First-principles data

formula, symmetry, functional, remark, mixing energy relative to Cs4RhO4 and Rb4RhO4 in the C2/m structure [meV per atom]
Cs3RbRhO4 (cesium rubidium rhodium oxide), Cm, M06-SX, doubtful: it includes the strain energy of another functional's geometry, 3.326